With PET-OMat-S (machine-learned potential), we obtain for AlV₃C₂N₂ (space group P6̄m2, hexagonal) a wavenumber of the lowest-lying optical phonon at the Brillouin zone centre (negative if imaginary) of 75.32 cm⁻¹. With PET-OMAD-S (machine-learned potential), we obtain for Au₄Pb (space group I4/m, tetragonal) (remark: without LO-TO splitting) a maximum zone-center phonon frequency (no LO-TO splitting) of 153 cm⁻¹. With DFT-r2SCAN, we obtain for La3Pt7Cu2 (space group R-3m) a DOS at the Fermi level (SOC included) of 0.56 per eV per atom and a cohesive energy including spin-orbit coupling of 5.55 eV atom⁻¹. With DFT-r2SCAN, we obtain for ZrBe₅ (space group P6/mmm, hexagonal) a stiffness coefficient c11 of 244 GPa, a stiffness coefficient c12 of 92.6 GPa, a stiffness coefficient c13 of 52.8 GPa, a stiffness coefficient c33 of 278 GPa and a stiffness coefficient c44 of 169 GPa. With DFT-PBEsol, we obtain for Mg₂InVO₆ (space group R3, rhombohedral) an electron band mass of 1.08 m₀. With r2SCAN+rVV10 shifted to the HSE06 gap, we obtain for C₈H₁₅ClFNO₄ (space group P1̄, triclinic) a refractive index in the long-wavelength limit of 1.57, a high-frequency dielectric constant ε_∞ of 2.46, a refractive index at 589 nm of 1.58, a birefringence in the long-wavelength limit of 0.075, a 589 nm birefringence of 0.079 and a ν_d of 61. Calculations on Pb₅STe₄ (space group R3̄m, rhombohedral) with DFT-r2SCAN (remark: doubtful) yield an electron band mass of 0.15 m₀. With DFT-r2SCAN, we obtain for Cu₂Al₂Se₃S (space group C2, monoclinic) a stiffness coefficient c11 of 120 GPa, a stiffness coefficient c12 of 62.1 GPa, a stiffness coefficient c13 of 47.0 GPa, a stiffness coefficient c22 of 102 GPa, a stiffness coefficient c23 of 60.7 GPa and a stiffness coefficient c33 of 120 GPa.